1. Ti3CoRh2 [P4/mmm, No. 123]: PBEsol+DMFT electronic heat capacity coefficient γ 24.012 mJ/(mol K²)
2. Ni2AuSi [P4/mmm, No. 123]: PBEsol+DMFT electronic heat capacity coefficient γ 8.068 mJ/(mol K²)
3. 2H-VTe2 [P63/mmc]: PBEsol+DMFT electronic heat capacity coefficient γ 20.832 mJ/(mol K²)
4. Ti2W2C3 [C2/m, No. 12]: PBEsol+DMFT electronic heat capacity coefficient γ 5.579 mJ/(mol K²)
5. FeCoAl2 [I41/amd, No. 141]: PBEsol+DMFT electronic heat capacity coefficient γ 15.988 mJ/(mol K²)
6. Nb4N5 [I4/m]: PBEsol+DMFT electronic heat capacity coefficient γ 4.410 mJ/(mol K²)
7. Ta3PdIr2 [P4/mmm, No. 123]: PBEsol+DMFT electronic heat capacity coefficient γ 11.322 mJ/(mol K²)
8. neodymium cuprate (Nd2CuO4) [I4/mmm, No. 139], at 3 GPa: PBEsol+DMFT electronic heat capacity coefficient γ 3.017 mJ/(mol K²)
9. (110)-oriented Ti3GaO surface [Cmcm, No. 63], 8.9 Å film: PBEsol+DMFT electronic heat capacity coefficient γ 16.790 mJ/(mol K²)
10. IrNi2Ge2Si [P4mm, No. 99]: PBEsol+DMFT electronic heat capacity coefficient γ 7.314 mJ/(mol K²)
11. ZrV2C2 [Immm]: PBEsol+DMFT electronic heat capacity coefficient γ 4.795 mJ/(mol K²)
12. MoPt2 [C2/m, No. 12]: PBEsol+DMFT electronic heat capacity coefficient γ 4.728 mJ/(mol K²)
13. Y2OsNiGe4 [Pm, No. 6]: PBEsol+DMFT electronic heat capacity coefficient γ 11.712 mJ/(mol K²)
14. inverse perovskite Ti3InN: PBEsol+DMFT electronic heat capacity coefficient γ 14.675 mJ/(mol K²)
15. IrNiSb [P4/nmm, No. 129]: PBEsol+DMFT electronic heat capacity coefficient γ 1.029 mJ/(mol K²)
16. hexagonal close-packed vanadium (V): PBEsol+DMFT electronic heat capacity coefficient γ 5.494 mJ/(mol K²); vs expt.: V (Im-3m): Sommerfeld coefficient 9.04 mJ/(mol K²) (mean of experimental values)
17. Sc2TiZnN [P4/mmm]: PBEsol+DMFT electronic heat capacity coefficient γ 6.250 mJ/(mol K²)
18. VCu2Ge [I4/mmm, No. 139]: PBEsol+DMFT electronic heat capacity coefficient γ 15.272 mJ/(mol K²)
19. PtZn3, (100)-oriented film, about 8 Å thick, with Co for the outermost Pt: PBEsol+DMFT electronic heat capacity coefficient γ 15.156 mJ/(mol K²)
20. Ti3SbO2 [P-3m1, No. 164], at 12 GPa: PBEsol+DMFT electronic heat capacity coefficient γ 17.058 mJ/(mol K²)
21. CrZn [P4/mmm, No. 123]: PBEsol+DMFT (remark: not the ground state) electronic heat capacity coefficient γ 5.390 mJ/(mol K²)
22. VMn2Si [P4/mmm, No. 123]: PBEsol+DMFT electronic heat capacity coefficient γ 14.044 mJ/(mol K²)
23. VCo2Sn [Fm-3m, No. 225]: PBEsol+DMFT electronic heat capacity coefficient γ 49.60 mJ/(mol K²)
24. Ni5Ag4 [I4/mmm]: PBEsol+DMFT electronic heat capacity coefficient γ 106.83 mJ/(mol K²)
25. Co2Ni5Ir [I4/mmm, No. 139]: PBEsol+DMFT electronic heat capacity coefficient γ 127.68 mJ/(mol K²)
26. HfTa2TiO8 [P2/m, No. 10]: PBEsol+DMFT electronic heat capacity coefficient γ 37.81 mJ/(mol K²)
27. Ba3CuAg2O6 [C2/m, No. 12]: PBEsol+DMFT electronic heat capacity coefficient γ 6.84 mJ/(mol K²)
28. W2MnRu3 [P4/mmm, No. 123]: PBEsol+DMFT (remark: not the ground state) electronic heat capacity coefficient γ 23.388 mJ/(mol K²)
29. Sr2Cu3O5 [Cmmm, No. 65]: PBEsol+DMFT electronic heat capacity coefficient γ 10.68 mJ/(mol K²)
30. NiAs-type niobium monosulfide (NbS), -2.25% uniaxial strain along [11-20]: PBEsol+DMFT electronic heat capacity coefficient γ 3.910 mJ/(mol K²)
31. Ba2CaCu2Tl2O8 [I4/mmm, No. 139], at 8 GPa: PBEsol+DMFT electronic heat capacity coefficient γ 4.39 mJ/(mol K²)
32. RuPtNi4 [C2/m, No. 12]: PBEsol+DMFT electronic heat capacity coefficient γ 37.980 mJ/(mol K²)